First-principles data

compound & symmetry & functional & remark & result \\
\hline
Al2S3 & Imm2, orthorhombic & DFT (PBEsol) & - & volume of the unit cell (10 atoms) 212.9 Å³; volume per atom 21.29 Å³ \\
CsPu(PO4)2 & P-3, trigonal & r²SCAN+U & - & volume of the unit cell (Z = 1) 209.0 Å³ \\
Sc2CuGeN4 & P-6m2, hexagonal & DFT (PBE) & - & volume of the unit cell 100.3 Å³; number of atoms in the cell 8 \\
SrGeP2 & I-42d, tetragonal & DFT (r2SCAN) & - & volume of the unit cell 389.0 Å³; number of formula units Z 4 \\
NaTbS2 & Fd-3m & DFT (r2SCAN) & - & volume of the unit cell 1456 Å³; number of atoms in the cell 64 \\
CsPbFBr2 & P4/mmm, tetragonal & SevenNet-l3i5 (machine-learned potential) & - & volume of the unit cell 179.8 Å³; number of formula units Z 1 \\
YSI & R-3m, rhombohedral & optB86b-vdW & - & volume of the unit cell (hexagonal axes) 556.7 Å³; number of formula units Z 6 \\
Ir3Mg4 & R-3m, rhombohedral & hybrid DFT (HSE06) & doubtful: it relaxed to a cell whose proportions differ from the given one's by over 8% & volume of the unit cell (hexagonal axes) 351.8 Å³; number of atoms in the cell 21 \\